We ran r²SCAN on ZnK2GeTe4 in C2 and found that its formation energy is -0.7 eV per atom.